Computed values

Compound & Symmetry & Method & Result \\
\hline
Ni11Fe2O14 & Pmma & DFT-HSE06 & cell volume V (54 atoms) 510.8 Å³ \\
Ga1 In1 Se2 & R3m & PBE+D3(BJ) & unit cell volume (hexagonal axes) 320.5 Å³; number of atoms in the cell 12 \\
Gd2LuAu2 & P4/mbm & DFT-r2SCAN & cell volume V (10 atoms) 253.4 Å³ \\
Cr1 S2 Sb1 & R$\bar{3}$m & DFT-r2SCAN & unit cell volume (hexagonal axes, 12 atoms) 252.0 Å³ \\
Hf1 S4 Zr1 & C2/m & r2SCAN+D3(BJ) & volume of the conventional unit cell 275.4 Å³; number of atoms in the cell 12 \\
HfSe2BrCl & P1 & HSE06+D3(BJ) & unit-cell volume 252.5 Å³; number of formula units Z 2 \\
HfWSiO7 & P63mc & DFT-PBE & unit cell volume 396.4 Å³; number of atoms in the cell 20 \\
Ba1 La1 P1 S1 & P4/nmm & r2SCAN+rVV10 & cell volume V (Z = 2) 240.0 Å³; volume per atom 30.00 Å³ \\
Au2 Bi2 Ca1 Ce1 Eu1 O12 Y1 & P1 & DFT-r2SCAN & volume of the unit cell 289.4 Å³; number of formula units Z 1 \\
As1 Cs1 Zn1 & P4/nmm & DFT-PBEsol & conventional cell volume (Z = 2) 165.7 Å³; volume per atom 27.61 Å³ \\
Co2 O6 Sr1 Te1 & P$\bar{3}$1c & r2SCAN+U & unit cell volume (Z = 2) 278.4 Å³; volume per atom 13.92 Å³ \\
Al4 As1 N2 Sb1 & Pmm2 & DFT-PBEsol & unit cell volume 131.5 Å³; number of atoms in the cell 8 \\
rock-salt VH & Fm-3m & DFT-PBEsol & unit cell volume 59.40 Å³; number of formula units Z 4 \\
Br1 I3 In4 O4 & Cm & HSE06+D3(BJ) & unit cell volume (24 atoms) 532.0 Å³ \\
As1 Tl2 & P$\bar{6}$2m & DFT-PBEsol & unit cell volume 238.8 Å³; number of atoms in the cell 9 \\
Ga3 U1 & Pm$\bar{3}$m & DFT-r2SCAN & unit cell volume 77.08 Å³; number of atoms in the cell 4; volume per atom 19.27 Å³ \\
Ga1 N2 P1 Ti4 & P$\bar{6}$m2 & DFT-r2SCAN & cell volume V (Z = 1) 100.4 Å³; volume per atom 12.55 Å³ \\
Au2 In2 Pb1 Sb1 & R3m & SevenNet-l3i5 (machine-learned potential) & conventional cell volume (hexagonal axes) 485.5 Å³; number of formula units Z 3 \\
Ag2 As1 Hg1 P1 & Cmc2$_1$ & DFT-r2SCAN & cell volume V (20 atoms) 471.0 Å³ \\
HfZrS2Se2 & Cm & PBE+D3(BJ) & unit-cell volume 275.7 Å³; number of formula units Z 2 \\
Ni3 Sn1 & I4/mmm & DFT-PBEsol & cell volume V 99.54 Å³; number of formula units Z 2 \\
NbSeI3 & C2/c & r2SCAN+D4 & unit cell volume 1389 Å³; number of formula units Z 8 \\
Ba2 Pd4 Rh1 Sb3 & P$\bar{4}$m2 & DFT-r2SCAN & volume of the conventional unit cell (Z = 1) 234.3 Å³ \\
ZrMgSi & P-6m2 & DFT (LDA) & unit cell volume (3 atoms) 52.64 Å³ \\